* LaO6SbTi (space group C2): r2SCAN density ρ 5.58 g cm⁻³, energy of cohesion 5.98 eV/atom